Computed values

## Cs<sub>2</sub>KRhCl<sub>6</sub> in No. 225
PET-OMat-S (machine-learned potential) results
E<sub>form</sub>: -1.6 eV per atom

## Rb4CsH5 in R-3m
r2SCAN meta-GGA results
E<sub>form</sub>: -0.3 eV per atom

## Pd<sub>5</sub>Ag<sub>2</sub>Bi in No. 139
GGA-PBEsol results
E<sub>form</sub>: -0.2 eV per atom

## LiPuCl<sub>6</sub> in No. 162
r²SCAN+rVV10 results
E<sub>form</sub>: -1.8 eV per atom

## Ba<sub>2</sub>PdAu<sub>3</sub>Ga<sub>4</sub> in No. 115
GGA-PBEsol results
E<sub>form</sub>: -0.6 eV per atom

## La<sub>3</sub>Co<sub>2</sub>ScO<sub>9</sub> in No. 164
r²SCAN+U results
E<sub>form</sub>: -3.0 eV per atom

## BeCdGe<sub>2</sub>P<sub>4</sub> in No. 82
HSE06 hybrid DFT results
E<sub>form</sub>: -0.2 eV per atom

## AgSbS<sub>3</sub> in No. 63
r²SCAN+D4+SOC results
remark: doubtful: it includes the strain energy of another functional's geometry
E<sub>form</sub>: -0.1 eV per atom

## TlZnGaCl4 in P21/m
r²SCAN+rVV10 results
E<sub>form</sub>: -1.2 eV per atom

## TaFeRhGa in No. 216
r2SCAN meta-GGA results
E<sub>form</sub>: -0.4 eV per atom

## KTmSnCl6 in P312
r²SCAN+rVV10 results
E<sub>form</sub>: -2.1 eV per atom

## TiPt3Zn2 in P-3m1
r2SCAN meta-GGA results
E<sub>form</sub>: -0.7 eV per atom

## Ca<sub>2</sub>InPb in No. 225
r2SCAN meta-GGA results
E<sub>form</sub>: -0.6 eV per atom

## RbTl2PaCl8 in P2/m
r²SCAN+rVV10 results
E<sub>form</sub>: -1.9 eV per atom

## Zr<sub>3</sub>TaC<sub>4</sub> in No. 221
r2SCAN meta-GGA results
E<sub>form</sub>: -0.9 eV per atom

## W<sub>3</sub>Be<sub>4</sub>B<sub>4</sub> in No. 71
r2SCAN meta-GGA results
E<sub>form</sub>: -0.2 eV per atom